{"compound": "orthorhombic HOF", "space_group": "P2_12_12_1, #19", "method": "HSE06+D3", "calculated band gap [eV]": 6.4}
{"compound": "orthorhombic BaBiCuTe3", "space_group": "Pnma, #62", "system": "temperature: 300", "method": "r2SCAN", "highest principal lattice thermal conductivity (LTC) at 300 K from an r2SCAN phonon BTE calculation [W/m-K]": 1.06, "isotope-pure κph at T = 300 K, averaged over directions (BTE, r2SCAN) [W/m-K]": 0.66, "four-phonon contribution to the total scattering rate of heat-carrying phonons at 300 K (BTE, r2SCAN) [%]": 7.8, "κ-weighted median phonon MFP (r2SCAN, BTE, 300 K) [nm]": 12.1, "lattice thermal conductivity κa at 300 K from r2SCAN BTE calculations [W/m-K]": 0.50, "κph(300 K) parallel to b from the Peierls–Boltzmann equation at the r²SCAN level [W/m-K]": 1.06}
{"compound": "Sr2ScGaSe5", "space_group": "Cmc21", "method": "r2SCAN+rVV10 and r2SCAN", "Frohlich constant for electrons": 1.21, "electron polaron binding energy [meV]": 30, "electron polaron mass [mₑ]": 0.37, "dimensionless Fröhlich hole–phonon coupling constant": 2.00, "polaron binding energy for holes [meV]": 51}
{"compound": "tetragonal ordered TiIn0.8Al0.2", "space_group": "P4/mmm, #123", "method": "r2SCAN", "Vzz(Al) [×10²¹ V/m²]": -2.49, "EFG asymmetry parameter η at the Al site": 0.05, "Al quadrupolar coupling constant CQ (absolute value) [MHz]": 8.84, "highest-frequency Al NQR line [MHz]": 2.65}
{"compound": "CoPdGe", "space_group": "Pnma", "system": "double counting: fixed, bands: r2scan, kelvin: 600", "method": "r2SCAN+DMFT at 600 K with a fixed double counting, paramagnetic", "DMFT spectral gap in the paramagnetic state [eV]": 0.0, "m*/m_DFT from DMFT": 1.46, "γ_DMFT per f.u. [mJ/(mol K²)]": 8.6, "DMFT long-time local moment along one axis in the paramagnetic state, maximum over sites [μB]": 0.27, "highest DMFT-calculated instantaneous local moment along the quantization axis [μB]": 1.39}
{"compound": "orthorhombic barium disilicide", "space_group": "Pnma, #62", "system": "at 600 kelvin", "method": "r2SCAN", "intragrain lattice thermal conductivity along a for a grain size of 100 nm [W/m-K]": 0.57, "single-grain lattice thermal conductivity κl (b axis, 100 nm grain) [W/m-K]": 0.68, "lattice thermal conductivity along the c axis within a single 100 nm grain [W/m-K]": 0.63}
{"compound": "tetragonal SmNiRuGe2", "space_group": "I-4m2, #119", "method": "HSE12", "remark": "doubtful: the run may have ended in a false, metastable or unconverged electronic or spin state", "magnetic moment per atom [Bohr magnetons per atom]": 1.2}
{"compound": "triclinic C22H22N4", "space_group": "P-1, #2", "method": "r2SCAN+rVV10 shifted to the HSE06 gap", "direct-transition absorption onset at α = 1 × 10⁴ cm⁻¹ [eV]": 4.35, "calculated blueshift of the absorption onset from the bandgap [eV]": 0.09, "direct-transition absorption onset at α = 10 × 10⁴ cm⁻¹ [eV]": 4.58, "α_direct at λ = 589 nm [per μm]": 0.00, "ideal PCE at 0.5 μm absorber thickness (direct transitions only) [%]": 0.0}